DFT results

InGeS3 (P-31m) by r2SCAN+rVV10 and r2SCAN => main Raman peak position 250 cm-1, Raman peak area percent (strongest line) 62, scattering efficiency of the strongest Raman line 3200 ×10⁻⁹ per cm per sr, total Raman scattering efficiency S 5200 ×10⁻⁹ per cm per sr, ⟨ε∞⟩ 6.58
InGa7O12 (P-1, #2), Mg substituting for In (Mg(In)) by r2SCAN with HSE06 band edges (remark: further charges may be stable) => FWHM at room temperature of the luminescence from electron capture by a centre of charge 0 0.66 eV
chalcopyrite CuGaTe2 (I-42d, #122), Ga interstitial (Ga(i)) by r2SCAN+rVV10 with HSE06 band edges => N_unpaired (q = +1) 0.00, N_unpaired (q = 0) 1, N_unpaired (q = -1) 0.00
CoCr2Ti3(PO4)6 (P1) by r2SCAN+U => n-type DOS effective mass 10 m_e, Nc at room temperature 7.9e+20 per cm³, energy separation to the next conduction band of the same spin 0.05 eV, absolute energy difference between the majority- and minority-spin conduction band edges 0.02 eV, mh 13 m_e, hole DOS effective mass 7.9 m_e